r2SCAN gives the lanthanum silver tin germanide La3Ag4Sn2Ge2 (space group Immm, #71) an electron occupation of the 5d subshell per lanthanum atom of 2.1, a La 5d-band center vs. E_F (occupied states) of -2.20 eV, an electron occupation of the 4f subshell per lanthanum atom of 0.2, a La 4f-band center vs. E_F (occupied states) of -1.64 eV, an electron occupation of the 4d subshell per silver atom of 9.8 and an Ag 4d-band center vs. E_F (occupied states) of -5.07 eV. r2SCAN gives Y2Ga4Al3 intermetallic (space group Cmce, #64) an electron occupation of the 4d subshell per yttrium atom of 2.2, an Y 4d-band center vs. E_F (occupied states) of -2.32 eV, an electron occupation of the 4s subshell per gallium atom of 1.1, a Ga 4s-band center vs. E_F (occupied states) of -6.43 eV, an electron occupation of the 4p subshell per gallium atom of 2.2 and a Ga 4p-band center vs. E_F (occupied states) of -3.19 eV. r2SCAN predicts that NbAg3I2F6 (space group C2/m, #12) has an electron occupation of the 2p subshell per fluorine atom of 5.5 and an occupied F 2p band centre relative to the VBM of -4.78 eV. r2SCAN gives the gold tin germanide Au6Sn12Ge (space group R-3, #148) an electron occupation of the 4s subshell per germanium atom of 1.5, a Ge 4s-band center vs. E_F (occupied states) of -8.69 eV, an electron occupation of the 4p subshell per germanium atom of 2.8 and a Ge 4p-band center vs. E_F (occupied states) of -3.74 eV. r2SCAN predicts that Au4Ga2Sn (space group Cmmm) has an electron occupation of the 5s subshell per tin atom of 1.7, a Sn 5s-band center vs. E_F (occupied states) of -6.41 eV, an electron occupation of the 5p subshell per tin atom of 2.3 and a Sn 5p-band center vs. E_F (occupied states) of -3.53 eV. r2SCAN+rVV10 gives the cesium calcium chloride Cs6CaCl8 (space group R-3, #148) an electron occupation of the 5p subshell per cesium atom of 6.0, an occupied Cs 5p band centre relative to the VBM of -6.08 eV, an electron occupation of the 3p subshell per chlorine atom of 5.8 and an occupied Cl 3p band centre relative to the VBM of -0.66 eV. r2SCAN+rVV10 gives the hafnium telluride HfTe3 (space group P21/m, #11) an electron occupation of the 5d subshell per hafnium atom of 3.0, an electron occupation of the 5s subshell per tellurium atom of 1.8, a Te 5s-band center vs. E_F (occupied states) of -11.18 eV, an electron occupation of the 5p subshell per tellurium atom of 4.2 and a Te 5p-band center vs. E_F (occupied states) of -2.81 eV. r2SCAN predicts that VRh6Ir intermetallic (space group P4/mmm, #123) has an electron occupation of the 3d subshell per vanadium atom of 3.7, a V 3d-band center vs. E_F (occupied states) of -2.32 eV, an electron occupation of the 4d subshell per rhodium atom of 8.2, a Rh 4d-band center vs. E_F (occupied states) of -3.24 eV, an electron occupation of the 5d subshell per iridium atom of 7.8 and an Ir 5d-band center vs. E_F (occupied states) of -3.48 eV. r2SCAN+rVV10 gives Fr2SeBr4 (space group I4/mmm, #139) an electron occupation of the 4p subshell per selenium atom of 3.8, an occupied Se 4p band centre relative to the VBM of -2.69 eV, an electron occupation of the 4p subshell per bromine atom of 5.5 and an occupied Br 4p band centre relative to the VBM of -1.86 eV. r2SCAN+rVV10 gives Tl4SeClF (space group P21/m, #11) an electron occupation of the 6s subshell per thallium atom of 1.8, an occupied Tl 6s band centre relative to the VBM of -4.59 eV, an electron occupation of the 6p subshell per thallium atom of 0.8, an occupied Tl 6p band centre relative to the VBM of -3.39 eV, an electron occupation of the 4p subshell per selenium atom of 4.5 and an occupied Se 4p band centre relative to the VBM of -1.60 eV. r2SCAN+rVV10 gives Mo2WSe2S4 (space group P3m1, #156) an electron occupation of the 3p subshell per sulfur atom of 4.3 and an occupied S 3p band centre relative to the VBM of -4.06 eV. r2SCAN+rVV10 gives C14H14N2O5 (space group P-1, #2) an electron occupation of the 2p subshell per carbon atom of 2.6, an occupied C 2p band centre relative to the VBM of -5.53 eV, an electron occupation of the 1s subshell per hydrogen atom of 0.6, an occupied H 1s band centre relative to the VBM of -6.56 eV, an electron occupation of the 2p subshell per oxygen atom of 4.5 and an occupied O 2p band centre relative to the VBM of -4.49 eV. r2SCAN+rVV10 predicts that the gold indium telluride Au2InTe3 (space group Cc, #9) has an electron occupation of the 5d subshell per gold atom of 9.7, an Au 5d-band center vs. E_F (occupied states) of -4.13 eV, an electron occupation of the 5s subshell per indium atom of 1.2, an In 5s-band center vs. E_F (occupied states) of -6.06 eV, an electron occupation of the 5p subshell per indium atom of 1.7 and an electron occupation of the 5s subshell per tellurium atom of 1.8. r2SCAN+rVV10 predicts that C12H16Br2O2 (space group P-1, #2) has an electron occupation of the 4p subshell per bromine atom of 5.0 and an occupied Br 4p band centre relative to the VBM of -2.81 eV. r2SCAN predicts that the terbium nickel silicide TbNi2Si2 (space group I4/mmm, #139) has an electron occupation of the 5d subshell per terbium atom of 2.3, a Tb 5d-band center vs. E_F (occupied states) of -2.93 eV, an electron occupation of the 3d subshell per nickel atom of 8.9, a Ni 3d-band center vs. E_F (occupied states) of -2.34 eV, an electron occupation of the 3p subshell per silicon atom of 3.0 and a Si 3p-band center vs. E_F (occupied states) of -3.64 eV. r2SCAN predicts that YScGa4 intermetallic (space group F-43m, #216) has an electron occupation of the 4p subshell per gallium atom of 2.2 and a Ga 4p-band center vs. E_F (occupied states) of -3.64 eV. r2SCAN+U gives FeKP2O7 (space group P21/c, #14) an electron occupation of the 2p subshell per oxygen atom of 5.1 and an occupied O 2p band centre relative to the VBM of -2.87 eV. r2SCAN predicts that ZnCu2SiTeS3 (space group Cm, #8) has an electron occupation of the 3d subshell per copper atom of 9.8, an occupied Cu 3d band centre relative to the VBM of -2.09 eV, an electron occupation of the 3d subshell per zinc atom of 10, an occupied Zn 3d band centre relative to the VBM of -7.65 eV, an electron occupation of the 3p subshell per silicon atom of 2.3 and an electron occupation of the 5s subshell per tellurium atom of 1.8. r2SCAN gives the thallium barium yttrium fluoride TlBa2YF8 (space group I-4m2, #119) an electron occupation of the 6s subshell per thallium atom of 1.9, an occupied Tl 6s band centre relative to the VBM of -1.86 eV, an electron occupation of the 6p subshell per thallium atom of 0.4, an occupied Tl 6p band centre relative to the VBM of -3.20 eV, an electron occupation of the 5p subshell per barium atom of 5.9 and an occupied Ba 5p band centre relative to the VBM of -10.18 eV. r2SCAN predicts that Na4Ge2S5 (space group P-1) has an electron occupation of the 4s subshell per germanium atom of 1.2, an occupied Ge 4s band centre relative to the VBM of -9.28 eV, an electron occupation of the 4p subshell per germanium atom of 2.3, an electron occupation of the 3p subshell per sulfur atom of 4.9 and an occupied S 3p band centre relative to the VBM of -1.77 eV. r2SCAN+rVV10 gives the potassium magnesium arsenide KMg4As3 (space group R-3m, #166) an electron occupation of the 3p subshell per potassium atom of 6.0, an occupied K 3p band centre relative to the VBM of -13.72 eV, an electron occupation of the 4s subshell per arsenic atom of 1.8, an occupied As 4s band centre relative to the VBM of -9.99 eV, an electron occupation of the 4p subshell per arsenic atom of 5.0 and an occupied As 4p band centre relative to the VBM of -1.83 eV. r2SCAN predicts that Mg4IrGa intermetallic (space group I4/mcm, #140) has an electron occupation of the 5d subshell per iridium atom of 8.7, an Ir 5d-band center vs. E_F (occupied states) of -2.69 eV, an electron occupation of the 4s subshell per gallium atom of 1.5, a Ga 4s-band center vs. E_F (occupied states) of -7.00 eV, an electron occupation of the 4p subshell per gallium atom of 3.4 and a Ga 4p-band center vs. E_F (occupied states) of -2.85 eV. r2SCAN+rVV10 gives Tl3Bi2CrTe6 (space group C2/m) an electron occupation of the 6s subshell per thallium atom of 1.9, a Tl 6s-band center vs. E_F (occupied states) of -5.47 eV, an electron occupation of the 6p subshell per thallium atom of 1.1, an electron occupation of the 6s subshell per bismuth atom of 2.0, a Bi 6s-band center vs. E_F (occupied states) of -11.14 eV and an electron occupation of the 6p subshell per bismuth atom of 2.6. r2SCAN gives CuY8Se4S3 (space group R-3m, #166) an electron occupation of the 4d subshell per yttrium atom of 2.2, an electron occupation of the 3d subshell per copper atom of 9.6, a Cu 3d-band center vs. E_F (occupied states) of -3.53 eV, an electron occupation of the 4p subshell per selenium atom of 4.6, a Se 4p-band center vs. E_F (occupied states) of -4.88 eV and an electron occupation of the 3p subshell per sulfur atom of 4.6. r2SCAN+rVV10 predicts that Sr2PdPt3Bi4 (space group P-4m2) has an electron occupation of the 6p subshell per bismuth atom of 3.5 and a Bi 6p-band center vs. E_F (occupied states) of -3.45 eV. r2SCAN gives YPd9Ga2 (space group P4/mmm) an electron occupation of the 4p subshell per gallium atom of 1.9 and a Ga 4p-band center vs. E_F (occupied states) of -3.84 eV. r2SCAN predicts that MnFeGa intermetallic (space group Pnma, #62) has an electron occupation of the 4p subshell per gallium atom of 2.7 and a Ga 4p-band center vs. E_F (occupied states) of -3.61 eV. r2SCAN+rVV10 gives the sodium barium protactinium sulfide Na3Ba2PaS6 (space group C2/m, #12) an electron occupation of the 5p subshell per barium atom of 6.0, an occupied Ba 5p band centre relative to the VBM of -11.52 eV, an electron occupation of the 6d subshell per protactinium atom of 2.8, an electron occupation of the 5f subshell per protactinium atom of 1.7, an occupied Pa 5f band centre relative to the VBM of -0.76 eV and an electron occupation of the 3p subshell per sulfur atom of 5.0. r2SCAN predicts that CoIrS4 (space group P21/c) has an electron occupation of the 3d subshell per cobalt atom of 7.7, a Co 3d-band center vs. E_F (occupied states) of -2.26 eV, an electron occupation of the 5d subshell per iridium atom of 7.6, an Ir 5d-band center vs. E_F (occupied states) of -4.50 eV, an electron occupation of the 3p subshell per sulfur atom of 4.3 and a S 3p-band center vs. E_F (occupied states) of -5.88 eV. r2SCAN+rVV10 gives C22H30FeO4 (space group P-1) an electron occupation of the 2p subshell per oxygen atom of 4.4 and an occupied O 2p band centre relative to the VBM of -4.93 eV. r2SCAN+rVV10 predicts that the cesium lithium protactinium selenide Cs3LiPa3Se8 (space group R-3m, #166) has an electron occupation of the 5p subshell per cesium atom of 6.0, an occupied Cs 5p band centre relative to the VBM of -9.76 eV, an electron occupation of the 6d subshell per protactinium atom of 2.4, an electron occupation of the 5f subshell per protactinium atom of 1.8, an occupied Pa 5f band centre relative to the VBM of -1.05 eV and an electron occupation of the 4p subshell per selenium atom of 4.6. r2SCAN+U+rVV10 gives the thallium copper molybdenum chloride TlCu2MoCl8 (space group P-1, #2) an electron occupation of the 3p subshell per chlorine atom of 5.4 and an occupied Cl 3p band centre relative to the VBM of -3.22 eV.